## ZrSeTe (P3m1, #156)
vdW-DF-C09 results
cell volume (3 atoms): 81.26 Å³
volume per atom: 27.09 Å³

## HfNF (R$\bar{3}$m, #166)
r2SCAN+rVV10 results
unit-cell volume (hexagonal axes): 229.3 Å³
number of formula units Z: 6

## FeB-type ZrGe
PET-MAD-S 1.6 (machine-learned potential) results
volume of the conventional unit cell: 151.4 Å³
number of atoms in the cell: 8

## B$_{5}$PAs$_{2}$Sb$_{2}$ (Imm2, #44)
PET-OMat-S (machine-learned potential) results
volume of the unit cell (Z = 2): 303.8 Å³
volume per atom: 15.19 Å³

## Rb$_{2}$TeI$_{2}$Cl$_{4}$ (I4/mmm, #139)
r2SCAN+rVV10 results
unit cell volume: 616.0 Å³
number of atoms in the cell: 18
volume per atom: 34.22 Å³

## IrRh$_{6}$In (P4/mmm, #123)
PET-OMAD-S (machine-learned potential) results
unit cell volume: 113.6 Å³
number of formula units Z: 1

## MgMn$_{2}$Cl$_{6}$ (C2/m, #12)
vdW-DF2 results
remark: not the ground state
cell volume (18 atoms): 430.7 Å³

## Au$_{2}$Ag$_{6}$As (Immm, #71)
BEEF-vdW results
volume of the conventional unit cell (18 atoms): 336.4 Å³

## CoNiGeSi (Pmc2$_{1}$, #26)
DFT-PBE results
unit cell volume (8 atoms): 101.9 Å³

## BaSrIn$_{2}$Se$_{5}$ (Cmcm, #63)
DFT-r2SCAN results
unit cell volume: 2373 Å³
number of atoms in the cell: 72
volume per atom: 32.96 Å³

## EuBeO$_{2}$ (Cmce, #64)
DFT-PBE results
unit cell volume (32 atoms): 371.2 Å³
volume per atom: 11.60 Å³

## KBiO$_{2}$ (R$\bar{3}$m, #166)
DFT-PBE results
cell volume V (hexagonal axes): 215.0 Å³
number of formula units Z: 3
volume per atom: 17.91 Å³